compound, symmetry, functional, E_above_hull [meV/atom], cohesive energy per atom [eV/atom], crystallographic density Dx [g cm⁻³], heat of formation with spin-orbit effects included [eV/atom]
yttrium gold telluride YAuTe2, "Cm, #8", r2SCAN+rVV10, 58, 4.31, 7.75, -1.010